DFT-PBEsol run on In2GaBN4 [P3m1] finished: theoretical direct gap Eg,dir = 0.398 eV
DFT (LDA) run on zinc-blende cadmium(II) sulfide [#216], (111) in-plane biaxial strain of +2% finished: theoretical direct gap Eg,dir = 0.722 eV [expt.: unstrained CdS (sphalerite, F-43m): band gap = 2.42 eV (298 K)]
DFT-HSE06 run on cubic diberyllium carbide [#225], +0.8% axial strain in the [111] direction finished: theoretical direct gap Eg,dir = 4.998 eV
DFT-r2SCAN run on 3R-copper indium oxide finished: theoretical direct gap Eg,dir = 1.155 eV
DFT-PBEsol run on zinc-blende cadmium(II) selenide [#216] finished: theoretical direct gap Eg,dir = 0.445 eV [expt.: band gap = 1.7 eV (sphalerite, 300 K, direct)]
DFT (LDA) run on trigonal ZrSiC2 [#156], (0001) in-plane biaxial strain of -4.5% (remark: doubtful: the gap is so narrow that the bands may be crossed or inverted) finished: theoretical direct gap Eg,dir = 0.032 eV
DFT-HSE06 run on cubic caesium iodide [#221], at the lattice parameters of CsBr finished: theoretical direct gap Eg,dir = 5.026 eV [expt.: unstrained CsI (B2 (CsCl-type), Pm-3m): band gap = 6.3 eV]
GW (G0W0@PBEsol) run on trigonal Ga2AlSb3 [#156] finished: theoretical direct gap Eg,dir = 0.798 eV